Calculations on In2GaAl2N5 [Imm2, #44] with DFT-PBEsol yield a bulk modulus of 170 GPa.
With DFT (r2SCAN), we obtain for Ca6ZnGa5 [Cmmm, #65] a bulk modulus of 42 GPa.
Calculations on MoAs2 [C2/m, #12] with DFT (r2SCAN) yield a bulk modulus of 150 GPa.
With DFT (r2SCAN), we obtain for YBe2AlB12 [C2/c, #15] a bulk modulus of 192 GPa.
Calculations on Y3RuPb3Ge2 [P-62m, #189] with PET-MAD-S 1.6 (machine-learned potential) yield a bulk modulus of 76 GPa.
With DFT-PBEsol, we obtain for LaYGa2Al2 [P-3m1] a bulk modulus of 71 GPa.
Calculations on AlCrGeO6 [P42nm, #102] with r2SCAN+U yield a bulk modulus of 240 GPa.
Calculations on MgPt9Sb2 [P4/mmm, #123] with DFT (r2SCAN) yield a bulk modulus of 206 GPa.